DFT results

Task: estimate the rev-vdW-DF2 result for vanadium zirconium platinum sulfide (VZrPt2S8) (space group P3m1, No. 156) (remark: another spin order may be lower).
Answer: magnetic moment 1.09 μB per formula unit

Q: What does HSE06 give for intermetallic MoIrCo3Ni3 (space group P-4m2, No. 115) (remark: another spin order may be lower)?
A: The magnetic moment is 10.75 μB per formula unit.

Task: estimate the r²SCANh result for calcium copper vanadium oxide (CaCu2V2O8) (space group P2_1/c, No. 14).
Answer: magnetic moment 0.00 μB per formula unit

Task: estimate the r²SCAN result for Y5Ge3C (space group P6_3/mcm, No. 193).
Answer: magnetic moment 0.00 μB per formula unit

Q: What does r²SCAN give for hafnium niobium oxide (HfNb2O5) (space group P2_1/c, No. 14)?
A: The magnetic moment is 0.00 μB per formula unit.

Task: estimate the PBEsol result for L12 Ti3Al (space group Pm-3m, No. 221).
Answer: magnetic moment 0.00 μB per formula unit

Q: What does HSE06 give for bismuth iron aluminum oxide (Bi2FeAlO6) (space group Pmm2, No. 25) (remark: not the ground state)?
A: The magnetic moment is 5.0 μB per formula unit.

Task: estimate the HSE06+D3(BJ) result for barium manganese arsenide (BaMnAs) (space group P4/nmm, No. 129) (remark: doubtful: it relaxed to a cell whose proportions differ from the given one's by over 8%; other calculations of this phase find no net moment).
Answer: magnetic moment 4.01 μB per formula unit

Task: estimate the PBEsol+SOC result for cesium rubidium manganese oxide (CsRb2MnO4) (space group I-42m, No. 121) (remark: other calculations of this phase find no net moment).
Answer: magnetic moment 2.00 μB per formula unit

Q: What does PBEsol give for scandium manganese cadmium carbide (Sc2MnCdC) (space group P4/mmm, No. 123)?
A: The magnetic moment is 0.00 μB per formula unit.

Task: estimate the LDA result for Fe2CoPd (space group P4/mmm) (remark: another spin order may be lower).
Answer: magnetic moment 7.64 μB per formula unit

Q: What does r²SCAN+rVV10 give for C13H12MnN8 (space group P-1, No. 2)?
A: The magnetic moment is 0.00 μB per formula unit.

Q: What does HSE06 give for lead titanium oxide (Pb3TiO5) (space group P4mm, No. 99)?
A: The magnetic moment is 0.00 μB per formula unit.

Q: What does r²SCAN give for BaAl2O(BO3)2 (space group R32, No. 155)?
A: The magnetic moment is 0.00 μB per formula unit.

Task: estimate the r²SCAN+rVV10 result for hexagonal Laves phase ScFe2 (space group P6_3/mmc, No. 194).
Answer: magnetic moment 3.39 μB per formula unit

Task: estimate the r²SCAN result for Li7AsN4 (space group P-43m).
Answer: magnetic moment 0.00 μB per formula unit